Cs3Ag3As2 (R-3m, No. 166) was studied in MACE-MPA-0 (machine-learned potential), where its unit cell volume (hexagonal axes, Z = 3) equals 835.0 Å³ and its volume per atom equals 34.79 Å³. Within r2SCAN, Ni9Pt (P4/nmm) is found to have a unit cell volume (20 atoms) of 222.6 Å³ and a volume per atom of 11.13 Å³. Li2Al2Te3Se (C2) was studied in r2SCAN+rVV10, where its unit cell volume equals 445.4 Å³ and its number of formula units Z equals 2. V5Mo4Fe (P4/mmm, No. 123) was studied in r2SCAN, where its unit cell volume equals 140.0 Å³ and its number of formula units Z equals 1. Within r2SCAN, HfAl2Si (I-4m2) is found to have a unit cell volume (8 atoms) of 128.2 Å³. Ba8In6O17 (C2/m, No. 12) was studied in r2SCAN, where its unit cell volume (Z = 2) equals 1099 Å³. Within PET-OMat-S (machine-learned potential), PdPtF6 (R-3) is found to have a unit cell volume (hexagonal axes) of 334.3 Å³, a number of formula units Z of 3 and a volume per atom of 13.93 Å³. Within r2SCAN, BaHfP2 (C2/m) is found to have a unit cell volume of 196.5 Å³ and a number of atoms in the cell of 8. Within r2SCAN+rVV10, CoPSe3 (R-3, No. 148) is found to have a unit cell volume (hexagonal axes, 30 atoms) of 602.7 Å³. Within r2SCAN, Fe3CdAlB3 (Cmcm, No. 63) is found to have a unit cell volume of 339.5 Å³ and a number of formula units Z of 4. CrIr3 (Pm-3m, No. 221) was studied in r2SCAN, where its unit cell volume (Z = 1) equals 55.46 Å³. wurtzite beryllium oxide (P63mc, No. 186) was studied in HSE06, where its unit cell volume (Z = 2) equals 27.23 Å³.